compound	symmetry	method	result
Na2MgCd3Al2Te8	P-4	HSE06 hybrid DFT	unit cell volume (16 atoms) 555.0 Å³
CoPtAl2	R3	SevenNet-l3i5 (machine-learned potential)	unit cell volume (hexagonal axes) 642.8 Å³; number of formula units Z 12
delafossite ScCuO2	R-3m	r2SCAN meta-GGA	unit cell volume (hexagonal axes, 12 atoms) 153.9 Å³
SnSiO4	P21	MACE-MPA-0 (machine-learned potential)	unit cell volume 442.3 Å³; number of formula units Z 4
zinc-blende AlSb	-	r2SCAN meta-GGA	unit cell volume 236.5 Å³; number of atoms in the cell 8
ScHf2TiC4	P2/m	PET-OMAD-S (machine-learned potential)	unit cell volume (Z = 1) 93.46 Å³; volume per atom 11.68 Å³
Ca2TeF2	P-3m1	HSE06 hybrid DFT	unit cell volume 105.4 Å³; number of formula units Z 1; volume per atom 21.07 Å³
Ag5Pd3Al	Imm2	r2SCAN meta-GGA	unit cell volume 289.8 Å³; number of formula units Z 2